Formula, Space group, System, measured, Functional, Remark, Result
Heusler Co2MnGa, Fm-3m, "+2% biaxial strain in the (111) plane, other dimensions held", "unstrained Co2MnGa (L21, Fm-3m): ordered moment = 3 μB (for Mn)", GGA-PBEsol, -, density of electronic states g(E) within roughly 0.2 eV on either side of the Fermi level 0.614 states/eV per atom; average electron speed at the Fermi level 1.860 10⁵ m/s; spin polarisation of the electronic states near the Fermi level 67.55 %; largest atomic spin magnetic moment 2.711 μ_B; energy difference ΔE with respect to the unstrained lattice 14.41 meV/atom; average of the two in-plane principal stresses (tension taken as positive) 9.719 GPa
Sn4AuIr, -, "(101) thin film, ~11 Å thick ({111} of the parent cubic lattice), outermost Sn replaced by Ge", -, GGA-PBEsol, -, density of electronic states g(E) within roughly 0.2 eV on either side of the Fermi level 0.412 states/eV per atom
tetragonal dinickel boride (Ni2B), "I4/mcm, #140", -2.4% strain applied along the [001] axis, -, HISS, -, "density of electronic states g(E) within roughly 0.2 eV on either side of the Fermi level 0.353 states/eV per atom; energy difference ΔE with respect to the unstrained lattice 5.000 meV/atom; uniaxial stress (+ tensile, − compressive) -7.516 GPa"
rhombohedral ZrScPSe (11-20) surface, "R3m, #160", slab thickness = 9.2 Å, -, GGA-PBEsol, -, density of electronic states g(E) within roughly 0.2 eV on either side of the Fermi level 0.597 states/eV per atom
rhombohedral LiNiBa2, "R3m, #160", -, -, AM05, -, density of electronic states g(E) within roughly 0.2 eV on either side of the Fermi level 1.014 states/eV per atom; average electron speed at the Fermi level 2.513 10⁵ m/s
rhombohedral PtPd2CoTe6, "R-3, #148", under 0.5 GPa pressure, -, HSE, doubtful, density of electronic states g(E) within roughly 0.2 eV on either side of the Fermi level 0.339 states/eV per atom
tetragonal In3ZnSr4 (110) surface, "P4/mmm, #123", slab thickness = 11.1 Å, -, HSE, doubtful, density of electronic states g(E) within roughly 0.2 eV on either side of the Fermi level 0.442 states/eV per atom
triclinic iron tetranitride (FeN4), "P-1, #2", "(110) surface, slab thickness = 3.6 Å", -, GGA-PBEsol, -, density of electronic states g(E) within roughly 0.2 eV on either side of the Fermi level 0.193 states/eV per atom; spin polarisation of the electronic states near the Fermi level -99.47 %; largest atomic spin magnetic moment 2.029 μ_B
orthorhombic NbTaHfC2, "Imm2, #44", -2% isotropic strain within the (001) plane, -, GGA-PBEsol, -, density of electronic states g(E) within roughly 0.2 eV on either side of the Fermi level 0.282 states/eV per atom; energy difference ΔE with respect to the unstrained lattice 19.16 meV/atom; average of the two in-plane principal stresses (tension taken as positive) -11.75 GPa
trigonal PtWS3Se, "P3m1, #156", -, -, HSE, -, density of electronic states g(E) within roughly 0.2 eV on either side of the Fermi level 0.121 states/eV per atom
tetragonal PtScNS, "P4/mmm, #123", -, -, GGA-PBEsol, -, density of electronic states g(E) within roughly 0.2 eV on either side of the Fermi level 0.233 states/eV per atom; average electron speed at the Fermi level 10.02 10⁵ m/s; VRH shear modulus G 50.38 GPa; Hill-averaged Young's modulus 137.7 GPa; c11 349.6 GPa; c12 179.5 GPa
tetragonal ordered LaP0.5Sb0.5, "P4/mmm, #123", -, -, GGA-PBEsol, -, density of electronic states g(E) within roughly 0.2 eV on either side of the Fermi level 0.116 states/eV per atom; VRH shear modulus G 37.53 GPa; Hill-averaged Young's modulus 94.50 GPa; c11 112.9 GPa; c12 64.16 GPa; c13 18.91 GPa
tetragonal GaAgZn2Sr, "I4mm, #107", -, -, r2SCAN-L, -, density of electronic states g(E) within roughly 0.2 eV on either side of the Fermi level 0.477 states/eV per atom
tetragonal Ru2ZrSi2 (100) surface, "I4/mmm, #139", slab thickness = 8.1 Å, -, vdW-DF-cx, -, density of electronic states g(E) within roughly 0.2 eV on either side of the Fermi level 0.638 states/eV per atom
tetragonal CdZnAg2Pd4, "P4/mmm, #123", -, -, GGA-PBEsol, -, density of electronic states g(E) within roughly 0.2 eV on either side of the Fermi level 0.263 states/eV per atom
RhRuTaGe, -, "(100) thin film, approx. thickness 8 Å, Pt instead of the outermost Rh", -, SCAN+rVV10, -, density of electronic states g(E) within roughly 0.2 eV on either side of the Fermi level 0.503 states/eV per atom
L12 Pd3Fe (311) surface, -, slab thickness = 4.6 Å, -, GGA-PBEsol, -, density of electronic states g(E) within roughly 0.2 eV on either side of the Fermi level 0.748 states/eV per atom; largest atomic spin magnetic moment 3.352 μ_B
Lu4NO3, Pm-3m, on the lattice of Sc4NO3, -, HSE, -, density of electronic states g(E) within roughly 0.2 eV on either side of the Fermi level 0.179 states/eV per atom
trigonal SnGa2Cu2, "P-3m1, #164", -, -, SG4, -, density of electronic states g(E) within roughly 0.2 eV on either side of the Fermi level 0.315 states/eV per atom
Ga2Ni2Ca, -, "(100) thin film, approx. thickness 8 Å, Eu instead of the outermost Ca", -, HSE, "doubtful: the cells may be in different spin or electronic states, so their differences needn't come from the stated change", density of electronic states g(E) within roughly 0.2 eV on either side of the Fermi level 0.396 states/eV per atom
tetragonal PtCoLa2C, "P4/mmm, #123", -, -, optB88-vdW, -, density of electronic states g(E) within roughly 0.2 eV on either side of the Fermi level 0.534 states/eV per atom
TiPtGe, P4/nmm, "+2.25% biaxial strain in the (001) plane, other dimensions held", -, r²SCAN, -, density of electronic states g(E) within roughly 0.2 eV on either side of the Fermi level 0.308 states/eV per atom; energy difference ΔE with respect to the unstrained lattice 16.72 meV/atom; average of the two in-plane principal stresses (tension taken as positive) 6.387 GPa
hexagonal tungsten carbide, "P-6m2, #187", -0.75% isotropic strain within the (11-20) plane, -, GGA-PBEsol, -, density of electronic states g(E) within roughly 0.2 eV on either side of the Fermi level 0.149 states/eV per atom; energy difference ΔE with respect to the unstrained lattice 3.567 meV/atom; average of the two in-plane principal stresses (tension taken as positive) -6.747 GPa
cubic Pt3Zr, -, -, -, r2SCAN-L, -, density of electronic states g(E) within roughly 0.2 eV on either side of the Fermi level 0.201 states/eV per atom; average electron speed at the Fermi level 3.420 10⁵ m/s